First-principles data

Q: What does r2SCAN+rVV10 give for cubic SrO(100) covered by fcc Th(100) (remark: this method failed a lab check: work of separation)?
A: The interface separation energy is 1.43 J m⁻².